Simulation summary

formula & symmetry & case & method & remark & substitutional energy [eV] \\
\hline
tetragonal SrPtGa3 intermetallic & I4mm & Ag_Pt defect, 1 in 5 & PBEsol & - & 1.43 \\
Ca2BiAs & P4/mmm & Pb substituting for Bi, 1 in 8 & optB88-vdW & - & 0.39 \\
trigonal iridium germanide IrGe4 & P3121 & Ta_Ge defect (site 2 of 3), 1 in 24 & PBEsol & - & 0.92 \\
RbAuTe & P63/mmc & K substituting for Rb, 1 in 8 & rSCAN & doubtful: it includes the strain energy of another functional's geometry & 0.03 \\